Computed values

Q: What does HSE06+D3 give for the titanium tin platinum selenide Ti2SnPtSe8 [C2/m, #12]?
A: The calculated min. direct gap is 0.949 eV.